DFT results

When orthorhombic aluminum oxide iodide (AlOI) [Pmmn, no. 59] is calculated with rev-vdW-DF2, the total magnetic moment per atom is 0.00 μB/atom.
When monoclinic AgAuBe2 intermetallic [P2_1, no. 4] is calculated with r²SCAN, the total magnetic moment per atom is 0.00 μB/atom.
We ran GGA-PBE on TlF [I213] and found that its total magnetic moment per atom is 0.00 μB/atom.
When rhombohedral CNZr2 [R-3m, no. 166] is calculated with r²SCAN, the total magnetic moment per atom is 0.00 μB/atom.
We ran r2SCAN+rVV10 on rhombohedral Ge2Te5Zn3 [R3m, no. 160] and found that its total magnetic moment per atom is 0.00 μB/atom.
We ran r²SCAN on Ti7S12 [P-1] and found that its total magnetic moment per atom is 0.00 μB/atom.
When Sr4H4I3Cl [Pmm2] is calculated with r2SCAN+rVV10, the total magnetic moment per atom is 0.00 μB/atom.
We ran GGA-PBE on hexagonal elemental manganese (Mn) [P6/mmm, no. 191] and found that its total magnetic moment per atom is 0.00 μB/atom.
We ran r2SCAN0 on TlSrScF6 [F-43m] and found that its total magnetic moment per atom is 0.00 μB/atom.
When rhombohedral Bi2MnSe2Te2 [R-3m, no. 166] is calculated with PW91, the total magnetic moment per atom is 0.71 μB/atom.
When tetragonal Zr2Ti3Si4 (zirconium titanium silicide) [P4_12_12, no. 92] is calculated with r²SCAN, the total magnetic moment per atom is 0.00 μB/atom.
We ran r²SCAN on cubic Rh2TiGa intermetallic [Fm-3m, no. 225] and found that its total magnetic moment per atom is 0.00 μB/atom.
When orthorhombic LiCrSe2 (lithium chromium selenide) [Pnnm, no. 58] is calculated with r²SCAN (remark: the magnetic order is undecided), the total magnetic moment per atom is 0.75 μB/atom.
We ran r2SCAN+rVV10 on cubic Pt2Al intermetallic [Fm-3m, no. 225] and found that its total magnetic moment per atom is 0.00 μB/atom.
We ran r²SCAN on cubic MgCu intermetallic [Pm-3m, no. 221] and found that its total magnetic moment per atom is 0.00 μB/atom.
When rhombohedral germanium(II) telluride is calculated with r2SCAN+rVV10, the total magnetic moment per atom is 0.00 μB/atom.
When orthorhombic GeTe7Y2 [Cmm2, no. 35] is calculated with r2SCAN+D4, the total magnetic moment per atom is 0.00 μB/atom.
When KBa2H2I3 [I4mm] is calculated with r²SCAN, the total magnetic moment per atom is 0.00 μB/atom.
We ran r2SCAN+D3 on orthorhombic BiClO2Sr [Cmcm, no. 63] and found that its total magnetic moment per atom is 0.00 μB/atom.
We ran r²SCAN on monoclinic Gd6ReC3 (gadolinium rhenium carbide) [C2/m, no. 12] and found that its total magnetic moment per atom is 4.29 μB/atom.
We ran r2SCAN+rVV10 on MgMnPN3 [Cc] and found that its total magnetic moment per atom is 0.00 μB/atom.
We ran r2SCAN+rVV10 on monoclinic PbHg2I6 (lead mercury iodide) [C2/m, no. 12] and found that its total magnetic moment per atom is 0.00 μB/atom.
We ran r2SCAN+rVV10 on tetragonal CsInSe2 (cesium indium selenide) [I-4m2, no. 119] and found that its total magnetic moment per atom is 0.00 μB/atom.
We ran r2SCAN+rVV10 on cubic Rb2BiPaO6 (rubidium bismuth protactinium oxide) [Fm-3m, no. 225] and found that its total magnetic moment per atom is 0.00 μB/atom.